Computed values

Within r2SCAN+rVV10, SnHgS in #11 is found to have an energy above hull (E$_{hull}$) of 92 meV atom⁻¹, a cohesive energy of 2.68 eV atom⁻¹, a N(E$_F$) of 0.04 per eV per atom, an unenhanced Sommerfeld coefficient γ of 0.27 mJ/(mol K²), a ρ of 7.11 g/cm³ and a ΔH$_f$ (incl. SOC) of -0.235 eV atom⁻¹. Within DFT (r2SCAN), InTi$_3$N in #221 is found to have an entropy of lattice vibrations at 50 K of 8.5 J/(mol K), an entropy of lattice vibrations at 100 K of 35.0 J/(mol K), an entropy of lattice vibrations at 200 K of 88.0 J/(mol K), an entropy of lattice vibrations at 298 K of 128.0 J/(mol K), an entropy of lattice vibrations at 600 K of 208.0 J/(mol K) and an entropy of lattice vibrations at 1000 K of 270.0 J/(mol K). La6Ir3Te in P21/m was studied in DFT (r2SCAN), where its energy above hull (E$_{hull}$) equals 0.0 meV atom⁻¹, its cohesive energy equals 5.69 eV atom⁻¹, its N(E$_F$) equals 0.64 per eV per atom, its unenhanced Sommerfeld coefficient γ equals 15.2 mJ/(mol K²), its ρ equals 8.28 g/cm³ and its ΔH$_f$ (incl. SOC) equals -0.946 eV atom⁻¹. Ir$_4$NiSc$_5$ in #123 was studied in DFT (r2SCAN), where its energy above hull (E$_{hull}$) equals 13 meV atom⁻¹, its cohesive energy equals 6.32 eV atom⁻¹, its N(E$_F$) equals 0.31 per eV per atom, its unenhanced Sommerfeld coefficient γ equals 7.3 mJ/(mol K²), its ρ equals 10.65 g/cm³ and its cohesive energy per atom with spin-orbit coupling (SOC) equals 6.01 eV atom⁻¹. Within r2SCAN+rVV10, hafnium lanthanum silicon oxynitride glass (La/(Hf+La+Si) = 0.23, Si/(Hf+La+Si) = 0.07, N/(N+O) = 0.43) (remark: a learned potential made the glass) is found to have a lattice vibrational entropy at 300 K of 2.60 k_B per atom and a zero point energy E$_{ZP}$ of 66.1 meV atom⁻¹. Within r2SCAN, quasi-harmonic to first order, at constant pressure, with the electrons' part, if any, corundum-type Ta$_2$Mg$_4$O$_9$ is found to have a C$_P$ (r²SCAN, T = 300 K) of 280 J/(mol K). BaMnSiSe4 in P21/m was studied in r2SCAN+rVV10, where its entropy of lattice vibrations at 50 K equals 46.9 J/(mol K), its entropy of lattice vibrations at 100 K equals 114.8 J/(mol K), its entropy of lattice vibrations at 200 K equals 210.7 J/(mol K), its entropy of lattice vibrations at 298 K equals 273.7 J/(mol K), its entropy of lattice vibrations at 600 K equals 391.3 J/(mol K) and its entropy of lattice vibrations at 1000 K equals 479.5 J/(mol K). Ge2Sb2Se5 in P-3m1 was studied in r2SCAN+rVV10, where its constant-volume heat capacity (Cv, 50 K) equals 105.3 J/(mol K), its constant-volume heat capacity (Cv, 100 K) equals 176.4 J/(mol K), its constant-volume heat capacity (Cv, 200 K) equals 210.6 J/(mol K), its constant-volume heat capacity (Cv, 298 K) equals 217.8 J/(mol K), its constant-volume heat capacity (Cv, 600 K) equals 223.2 J/(mol K) and its constant-volume heat capacity (Cv, 1000 K) equals 224.1 J/(mol K).